Calculated properties

crystal  space group  method  interband ε2 at 0.5 eV  interband ε2 at 0.75 eV  interband ε2 at 1 eV  interband ε2 at 1.25 eV  interband ε2 at 1.5 eV  interband ε2 at 2 eV
CaYPd5P2 (calcium yttrium palladium phosphide)  P4/mmm  r²SCAN  29  43  39  35  32  22